{"formula": "Ba3SrGa4Si4", "sg": "P-6m2, No. 187", "xc": "HSE06", "unit cell volume (12 atoms) [Å³]": 313.3, "volume per atom [Å³]": 26.10}
{"formula": "Y2GaAl", "sg": "Fm-3m, No. 225", "xc": "LDA", "unit cell volume [Å³]": 345.9, "number of formula units Z": 4}
{"formula": "Mg3Zn2S3Se2", "sg": "R3m, No. 160", "xc": "AM05", "unit cell volume (hexagonal axes) [Å³]": 681.8, "number of atoms in the cell": 30}
{"formula": "SrBe2N2", "sg": "I4/mcm, No. 140", "xc": "r2SCAN", "unit cell volume (20 atoms) [Å³]": 237.0}
{"formula": "Au", "sg": "Fm-3m, No. 225", "xc": "PBEsol", "unit cell volume [Å³]": 68.75, "number of atoms in the cell": 4}
{"formula": "K4(O2)3", "sg": "Cc, No. 9", "xc": "r2SCAN", "unit cell volume [Å³]": 671.2, "number of formula units Z": 4}
{"formula": "Sr2(BH4)3Cl", "sg": "Cmcm, No. 63", "xc": "r2SCAN", "unit cell volume (72 atoms) [Å³]": 866.9}
{"formula": "Cu4S2SeTe", "sg": "R3m, No. 160", "xc": "PBE", "unit cell volume (hexagonal axes, 24 atoms) [Å³]": 484.6}